IrSb2 (P21/c), C substitutional on Sb, Wyckoff site 4e at 0.16, 0.64, 0.32, growth conditions giving the lowest defect formation energy / r²SCAN with HSE06 band edges / formation energy at the VBM for charge state +1 3.54 eV / formation energy at the VBM for charge state 0 3.98 eV